Computed values

With LDA, we obtain for VSnS₄ (space group No. 12) a net moment of 0.41 μB/formula unit.
With optB86b-vdW, we obtain for Zr2PTe2 (space group R-3m) a total spin moment of 0.00 μB per formula unit.
Calculations on ZrCuGa₂ (space group No. 123) with PBEsol yield a net moment of 0.00 μB/formula unit.
Calculations on Ag₂Zn₂SiO₅ (space group No. 5) with r2SCAN yield a magnetic moment of 0.00 μB/formula unit.
With WC, we obtain for Fe6PtNi (space group P4/mmm) (remark: another spin order may be lower) a magnetic moment per formula unit of 16.76 μB.
Calculations on V₃Te₄ (space group No. 12) with PBE+rVV10L (remark: other calculations of this phase find no net moment) yield a net moment m per formula unit of 2.07 μ_B.
With r2SCAN, we obtain for Sr₃Pd₃GeP₂ (space group No. 189) a magnetic moment of 0.00 μB/formula unit.
Calculations on inverse Heusler Ti₂CoSi with PBE (remark: another spin order may be lower) yield a total spin moment of 3.0 μB per formula unit.
Calculations on Ba₅AuO (space group No. 15) with r2SCAN yield a magnetic moment of 0.25 μB/formula unit.
With r2SCAN+U, we obtain for AlVO₂(BO₃) (space group No. 2) (remark: the magnetic order is undecided) a magnetic moment of 0.00 μB/formula unit.
With HSE06, we obtain for TlLa₃O₆ (space group No. 36) a magnetic moment of 0.00 μB/formula unit.
Calculations on Pt₃In₂ (space group No. 194) with r2SCAN yield a total magnetic moment of 0.00 μB per formula unit.